Calculated properties

A15 Ti₃Au by RPBE → total spin moment per formula unit 0.00 μB
VFeNiZn₃ in I4/mmm by PBEsol+SOC (remark: doubtful; another spin order may be lower) → total spin moment per formula unit 2.61 μB